First-principles data

We ran r2SCAN+U on Cu2CoO4 in Fd-3m and found that its elastic modulus c<sub>11</sub> is 245 GPa, its elastic modulus c<sub>12</sub> is 155 GPa and its elastic modulus c<sub>44</sub> is 85.8 GPa.
We ran r2SCAN+rVV10 on MgAl2Te2Se2 in P1 and found that its elastic modulus c<sub>24</sub> is -7.0 GPa, its elastic modulus c<sub>25</sub> is 2.1 GPa, its elastic modulus c<sub>26</sub> is 1.4 GPa, its elastic modulus c<sub>34</sub> is -5.9 GPa, its elastic modulus c<sub>35</sub> is 0.0 GPa and its elastic modulus c<sub>36</sub> is -0.3 GPa.
We ran r2SCAN+rVV10 on ScBi intermetallic in P6<sub>3</sub>/mmc and found that its elastic modulus c<sub>11</sub> is 99.8 GPa, its elastic modulus c<sub>12</sub> is 42.6 GPa, its elastic modulus c<sub>13</sub> is 46.1 GPa, its elastic modulus c<sub>33</sub> is 122 GPa and its elastic modulus c<sub>44</sub> is 58.4 GPa.
When NbSrAsO<sub>6</sub> in P312 is calculated with r²SCAN, the elastic modulus c<sub>11</sub> is 247 GPa, the elastic modulus c<sub>12</sub> is 129 GPa, the elastic modulus c<sub>13</sub> is 56.9 GPa, the elastic modulus c<sub>33</sub> is 117 GPa, the elastic modulus c<sub>44</sub> is 41.3 GPa and the elastic modulus c<sub>15</sub> is 20.0 GPa.
When the indium aluminum sulfide InAlS<sub>3</sub> in Cmc2<sub>1</sub> is calculated with r2SCAN+rVV10 and r2SCAN, the elastic modulus c<sub>44</sub> is 4.7 GPa, the elastic modulus c<sub>55</sub> is 31.2 GPa and the elastic modulus c<sub>66</sub> is 14.8 GPa.
When the calcium platinum silicide Ca<sub>3</sub>Pt<sub>6</sub>Si<sub>2</sub> in Im-3m is calculated with r²SCAN, the elastic modulus c<sub>11</sub> is 200 GPa, the elastic modulus c<sub>12</sub> is 99.9 GPa and the elastic modulus c<sub>44</sub> is 74.4 GPa.
When the strontium palladium copper antimonide Sr<sub>2</sub>PdCuSb<sub>2</sub> in P-6m2 is calculated with r2SCAN+rVV10, the elastic modulus c<sub>11</sub> is 127 GPa, the elastic modulus c<sub>12</sub> is 66.3 GPa, the elastic modulus c<sub>13</sub> is 26.5 GPa, the elastic modulus c<sub>33</sub> is 76.3 GPa and the elastic modulus c<sub>44</sub> is 29.6 GPa.
When Y<sub>8</sub>CuGa<sub>2</sub> intermetallic in C2/m is calculated with r²SCAN, the elastic modulus c<sub>44</sub> is 40.1 GPa, the elastic modulus c<sub>55</sub> is 15.7 GPa, the elastic modulus c<sub>66</sub> is 37.5 GPa, the elastic modulus c<sub>15</sub> is -1.2 GPa, the elastic modulus c<sub>25</sub> is 0.4 GPa and the elastic modulus c<sub>35</sub> is -4.6 GPa.
We ran r²SCAN on the strontium platinum phosphide Sr<sub>3</sub>Pt<sub>2</sub>P<sub>4</sub> in C2/m and found that its elastic modulus c<sub>44</sub> is 44.7 GPa, its elastic modulus c<sub>55</sub> is 60.2 GPa, its elastic modulus c<sub>66</sub> is 42.6 GPa, its elastic modulus c<sub>15</sub> is -12.5 GPa, its elastic modulus c<sub>25</sub> is -13.6 GPa and its elastic modulus c<sub>35</sub> is -21.2 GPa.
When TaRu<sub>6</sub>In<sub>5</sub> intermetallic in Cmmm is calculated with r²SCAN, the elastic modulus c<sub>44</sub> is 109 GPa, the elastic modulus c<sub>55</sub> is 109 GPa and the elastic modulus c<sub>66</sub> is 76.3 GPa.
When ScRu<sub>6</sub>Ga<sub>5</sub> intermetallic in Immm is calculated with r²SCAN, the elastic modulus c<sub>44</sub> is 116 GPa, the elastic modulus c<sub>55</sub> is 80.7 GPa and the elastic modulus c<sub>66</sub> is 105 GPa.
We ran r²SCAN on Mg2RhSn2 in C2/m and found that its elastic modulus c<sub>11</sub> is 114 GPa, its elastic modulus c<sub>12</sub> is 46.9 GPa, its elastic modulus c<sub>13</sub> is 54.9 GPa, its elastic modulus c<sub>22</sub> is 74.3 GPa, its elastic modulus c<sub>23</sub> is 54.6 GPa and its elastic modulus c<sub>33</sub> is 73.7 GPa.
We ran r²SCAN on Sr<sub>3</sub>In<sub>2</sub>Sn intermetallic in Cmmm and found that its elastic modulus c<sub>11</sub> is 64.9 GPa, its elastic modulus c<sub>12</sub> is 15.6 GPa, its elastic modulus c<sub>13</sub> is 25.8 GPa and its elastic modulus c<sub>22</sub> is 49.4 GPa.
When the manganese iron germanide Mn<sub>3</sub>Fe<sub>2</sub>Ge<sub>3</sub> in P6<sub>3</sub>/mcm is calculated with r²SCAN, the elastic modulus c<sub>11</sub> is 187 GPa, the elastic modulus c<sub>12</sub> is 129 GPa, the elastic modulus c<sub>13</sub> is 28.4 GPa, the elastic modulus c<sub>33</sub> is 267 GPa and the elastic modulus c<sub>44</sub> is 47.4 GPa.
We ran r2SCAN+U on the magnesium manganese oxide MgMnO<sub>2</sub> in P2<sub>1</sub>/m and found that its elastic modulus c<sub>11</sub> is 310 GPa, its elastic modulus c<sub>12</sub> is 84.5 GPa, its elastic modulus c<sub>13</sub> is 92.1 GPa, its elastic modulus c<sub>22</sub> is 288 GPa, its elastic modulus c<sub>23</sub> is 100 GPa and its elastic modulus c<sub>33</sub> is 304 GPa.
When CeRuSn intermetallic in C2/m is calculated with r²SCAN, the elastic modulus c<sub>11</sub> is 116 GPa, the elastic modulus c<sub>12</sub> is 58.1 GPa, the elastic modulus c<sub>13</sub> is 54.1 GPa, the elastic modulus c<sub>22</sub> is 143 GPa, the elastic modulus c<sub>23</sub> is 59.8 GPa and the elastic modulus c<sub>33</sub> is 199 GPa.